Simulation summary

## Ga2Hg3I2 (P2/m)
r2SCAN+rVV10 results
energy above hull (E_hull): 115 meV/atom
cohesion energy: 1.70 eV per atom
total DOS at the Fermi energy: 0.21 per eV per atom
γ_bare: 3.43 mJ/(mol K²)
mass per unit volume: 7.46 g/cc
formation enthalpy with spin-orbit coupling: -0.097 eV per atom